Compound & Space group & Method & Remark & Total spin moment per formula unit [μB] \\
\hline
orthorhombic YZrPt$_2$ & Pmn2$_1$ & r²SCAN & - & 0.00 \\
hexagonal AcRh & P6$_3$/mmc & PBEsol & - & 0.00 \\
hexagonal WReSe$_4$ & P-6m2 & PBE+D3(BJ) & - & 0.30 \\
rhombohedral Sr$_2$BiI & R-3m & r²SCAN+rVV10 & - & 0.00 \\
trigonal Cs$_2$Pu(PO$_4$)$_2$ & P-3m1 & r²SCAN+U & - & 0.00 \\
tetragonal Cs$_2$BaNp$_2$O$_7$ & I4/mmm & r²SCAN & - & 0.00 \\
monoclinic CuBe$_4$O$_5$ & C2 & r²SCAN+U & the magnetic order is undecided & 1.0 \\
tetragonal LiY$_4$Ni$_3$ & I4/mmm & r²SCAN & - & 0.00 \\